Simulation summary

Q: What does r²SCAN+rVV10 give for K3Mn2PaSe6 in C2/m?
A: The net spin moment is 0.00 μ_B/atom.

Task: estimate the DFT (PBEsol) result for the (110) tetragonal TaMn4Al3 surface in P4/mmm (8.5 Å film).
Answer: net spin moment 0.93 μ_B/atom

Q: What does DFT (r2SCAN) give for rhombohedral ZnAlPS in R3m?
A: The net spin moment is 0.00 μ_B/atom.

Task: estimate the optB86b-vdW result for tetragonal PdSeI in P42/mmc.
Answer: net spin moment 0.00 μ_B/atom

Q: What does DFT (r2SCAN) give for cubic Nb12CrMn3 in Fm-3?
A: The net spin moment is 0.46 μ_B/atom.

Q: What does DFT (r2SCAN) give for orthorhombic MnRhPd14 in Amm2?
A: The net spin moment is 0.68 μ_B/atom.

Task: estimate the DFT (r2SCAN) result for CeAuAsO in P4/nmm.
Answer: net spin moment 0.00 μ_B/atom

Task: estimate the r²SCAN+rVV10 result for monoclinic CoAsTe in P21/c.
Answer: net spin moment 0.00 μ_B/atom

Task: estimate the r²SCAN+U result for Na2CaFeCl6 in P1.
Answer: net spin moment 0.40 μ_B/atom

Q: What does revPBE give for triclinic copper tungstate (remark: it relaxed far from the starting structure; in its own antiferromagnetic order)?
A: The net spin moment is 0.00 μ_B/atom.

Q: What does DFT (r2SCAN) give for rhombohedral Co5Cu3Al7Si in R3m?
A: The net spin moment is 0.07 μ_B/atom.

Q: What does DFT (r2SCAN) give for hexagonal SrIr3Cu2 in P6/mmm?
A: The net spin moment is 0.00 μ_B/atom.

Task: estimate the DFT (r2SCAN) result for monoclinic CaLa2Co4Ga2 in C2/m.
Answer: net spin moment 0.59 μ_B/atom

Task: estimate the r²SCAN0 result for tetragonal Rb3YF6 in I4/mmm.
Answer: net spin moment 0.00 μ_B/atom

Task: estimate the DFT (r2SCAN) result for hexagonal FeRh3 in P63/mmc.
Answer: net spin moment 0.00 μ_B/atom

Q: What does MVS give for orthorhombic PuRu2Si2 in Fmmm (+3.6% biaxial strain in the (001) plane) (remark: not the ground state)?
A: The net spin moment is 0.00 μ_B/atom.

Q: What does RPBE give for monoclinic CrF2 (chromium(II) fluoride) in P21/c (remark: in its own antiferromagnetic order)?
A: The net spin moment is 0.00 μ_B/atom.

Q: What does DFT (r2SCAN) give for Ca2MgWO6 in P21/c?
A: The net spin moment is 0.00 μ_B/atom.

Task: estimate the DFT (r2SCAN) result for MnZn2 in I4/mmm.
Answer: net spin moment 1.26 μ_B/atom

Task: estimate the DFT (PBEsol) result for tetragonal LaMn2AlGaGe in P4mm.
Answer: net spin moment 0.24 μ_B/atom

Q: What does mBEEF give for Zr2Fe7 in C2/m?
A: The net spin moment is 1.66 μ_B/atom.

Q: What does HISS give for cubic HfFeCd4 in F-43m (remark: not the ground state)?
A: The net spin moment is 0.25 μ_B/atom.

Task: estimate the r²SCAN+U result for tetragonal Cu2Te2O5Cl2 in P-4.
Answer: net spin moment 0.00 μ_B/atom

Task: estimate the DFT (r2SCAN) result for CaMgO2 in Pnma.
Answer: net spin moment 0.00 μ_B/atom

Q: What does DFT (PBEsol) give for monoclinic H4CrO2Cl2 in C2/m (spins up-up-down)?
A: The net spin moment is 0.15 μ_B/atom.

Task: estimate the r²SCAN+rVV10 result for orthorhombic La2InSi2 in Pbam.
Answer: net spin moment 0.00 μ_B/atom

Q: What does mBEEF give for tetragonal Zr5FeZn4 in P4/mmm?
A: The net spin moment is 0.04 μ_B/atom.

Q: What does DFT (r2SCAN) give for LiAgGa2S4 in Pmn21?
A: The net spin moment is 0.00 μ_B/atom.

Q: What does hybrid DFT (HSE06) give for tetragonal CrMnPt4Al2 in P4mm?
A: The net spin moment is 0.00 μ_B/atom.

Q: What does r²SCAN+rVV10 give for tetragonal Na4Ag2MnCl8 in I4/mmm?
A: The net spin moment is 0.00 μ_B/atom.

Q: What does DFT (r2SCAN) give for RaAmO3 in R-3c?
A: The net spin moment is 0.00 μ_B/atom.

Q: What does DFT (r2SCAN) give for monoclinic Sr8Ga2Ge in C2/m?
A: The net spin moment is 0.18 μ_B/atom.